VTi2Si4Sb2 (Cmcm, no. 63) | PBE | cell volume: 587.9 Å³ | number of atoms in the cell: 36 | volume per atom: 16.33 Å³
Zr2Ir (I4/mcm) | PBEsol | unit-cell volume: 235.9 Å³ | number of atoms in the cell: 12
CdPb3Te4 (R-3m, no. 166) | PET-MAD-S 1.6 (machine-learned potential) | unit cell volume (hexagonal axes): 798.4 Å³ | number of formula units Z: 3
Mo2S3Se (P-3m1, no. 164) | LDA | cell volume V: 211.8 Å³ | number of formula units Z: 2
Pb3Sc5 (P63/mcm, no. 193) | r2SCAN | volume of the conventional unit cell (Z = 2): 388.0 Å³
Sc2InO (R-3m) | PET-OMat-S (machine-learned potential) | volume of the conventional unit cell (hexagonal axes): 204.8 Å³ | number of atoms in the cell: 12 | volume per atom: 17.06 Å³
rhodium monotelluride (RhTe) (P63/mmc, no. 194) | PET-OMAD-S (machine-learned potential) | volume of the unit cell: 78.75 Å³ | number of formula units Z: 2 | volume per atom: 19.69 Å³
Pd8TeS (P-4) | PBEsol | volume of the conventional unit cell (10 atoms): 155.4 Å³
SmCsTe2 (R-3m, no. 166) | r2SCAN+rVV10 | volume of the conventional unit cell (hexagonal axes): 481.3 Å³ | number of atoms in the cell: 12 | volume per atom: 40.11 Å³
HZO (HfZrO4) (P21, no. 4) | PBEsol | unit cell volume: 137.5 Å³ | number of atoms in the cell: 12 | volume per atom: 11.46 Å³
Mo2Nb3 (I4/mmm, no. 139) | r2SCAN+D3(BJ) | unit cell volume: 166.6 Å³ | number of formula units Z: 2
SnGe5N8 (F-43m, no. 216) | PBE | volume of the conventional unit cell: 607.4 Å³ | number of formula units Z: 4